Task: estimate the r2SCAN+SOC result for holes in beta-As₂BaZn₂ (I4/mmm) (remark: The undoped crystal's own electrons and holes change the coefficient by 10 μV/K or more up to 10¹⁹ per cm³ at 300 K, up to 10²⁰ at 600 K and up to 10²⁰ at 900 K, and the second set's often at heavier doping and lower temperature too. Those values, of which some even have their sign reversed, hang on the overlap, and on giving electrons and holes the same relaxation time. r2SCAN can close a real gap. HSE06 gives these bands a gap of 0.27 eV).
Answer: largest ratio of power factor to scattering time at 300 K with a thermopower of at least 100 μV/K in magnitude 2.2 ×10¹⁰ W/(m K² s) and largest ratio of power factor to scattering time at 600 K with a thermopower of at least 100 μV/K in magnitude 10 ×10¹⁰ W/(m K² s)

Q: What does r2SCAN, with faces that a learned potential relaxed and DFT didn't give for F₃H₄MgN (I4/mcm) (face: (0 0 1))?
A: The formation energy of a 5 nm nanoparticle from MLIP-relaxed slabs (no DFT relaxation) is -1.870 eV/atom.

Task: estimate the r2SCAN+SOC result for inverse spinel magnesium gallium oxide (Imma).
Answer: Eg (r2SCAN+SOC) 3.45 eV

Q: What does r²SCAN give for BaGaGeRh₂ (I4mm)?
A: The absolute value of eQV_zz/h at the germanium nucleus is 22.8 MHz and the highest Ge NQR frequency is 3.79 MHz.

Q: What does HSE give for CuBC4N4 (P-43m) (-4.5% uniaxial strain along [001], other dimensions held)?
A: The calculated minimum direct band gap is 4.987 eV, the E_strained − E_unstrained is 6.724 meV atom⁻¹ and the longitudinal stress in uniaxial tension (+) or compression (−) is -3.050 GPa.

Q: What does GGA-PBEsol give for CaPb2S3 (P-3m1)?
A: The calculated band gap Eg is 1.0 eV.

Q: What does r2SCAN+rVV10 give for BaSe₄Y₂ (Pnma) (at 600 K)?
A: The lattice thermal conductivity κL in the a direction is 1.0 W/(m K), the lattice thermal conductivity along [010] is 2.0 W/(m K) and the lattice part of the thermal conductivity along c is 1.1 W/(m K).

Task: estimate the r²SCAN result for ZrCuZn (P63/mmc).
Answer: energy width ΔE of the hyperbolic window 0.00 eV and mean imaginary part of the interband dielectric function from 800 to 2500 nm 36

Task: estimate the r2SCAN+DMFT at 600 K with a fixed double counting, paramagnetic result for PdSe₂V (C2/m) (double counting: fixed, bands: r2scan, kelvin: 600).
Answer: charge gap of the paramagnetic DMFT solution 0.0 eV, largest persistent on-site moment along one axis in the paramagnetic DMFT solution 1.91 Bohr magnetons and max. local √⟨m_z²⟩ (DMFT) 2.45 Bohr magnetons

Q: What does HSE give for CeCuSe₂ (P2₁/c)?
A: The calculated minimum direct band gap is 1.66 eV.

Task: estimate the r2SCAN+rVV10 result for FeNbSe₂ (P2₁/c).
Answer: E_form -0.6 eV/atom

Q: What does r²SCAN give for wurtz-kesterite Li₂Se₄SnZn?
A: The bulk/shear modulus ratio is 2.14, the longitudinal sound velocity is 3.64 km s⁻¹, the transverse sound velocity is 1.95 km s⁻¹, the mean acoustic wave velocity is 2.18 km s⁻¹, the θD is 222 K and the glass limit of κ_lat is 0.49 W/(m K).

Task: estimate the r²SCAN result for AuGe₃Ir₄La₂ (P4̄m2).
Answer: lanthanum 5d occupation number per atom 2.1, band center ε_5d − EF of occupied La states -3.02 eV, lanthanum 4f occupation number per atom 0.2, band center ε_4f − EF of occupied La states -2.01 eV, iridium 5d occupation number per atom 8.1 and band center ε_5d − EF of occupied Ir states -2.84 eV

Task: estimate the r2SCAN+rVV10 result for AsLaSrTe (R3m).
Answer: rms vibrational amplitude of strontium along a single axis at T = 298 K 0.098 Å, rms vibrational amplitude of lanthanum along a single axis at T = 298 K 0.088 Å, rms vibrational amplitude of arsenic along a single axis at T = 298 K 0.091 Å and rms vibrational amplitude of tellurium along a single axis at T = 298 K 0.095 Å

Task: estimate the r2SCAN+rVV10 result for C₆H₆NBr (P2₁/m).
Answer: electron density-of-states effective mass 9.0 m₀, Nc at 300 K 6.8e+20 cm^-3, CB1–CB2 separation 0.00 eV, hole mass 5.9 m₀, DOS effective mass m*_DOS (holes) 8.8 m₀ and effective density of states in the valence band at 300 K 6.6e+20 cm^-3

Task: estimate the HSE result for a nearest-neighbor C_O–Hf_In pair in bixbyite indium sesquioxide (Ia3̄) (remark: C_O–Hf_In(+2) has rearranged away from the named sites).
Answer: transition level (+2/0) above Ev 2.50 eV and transition level (+2/0) below Ec 0.11 eV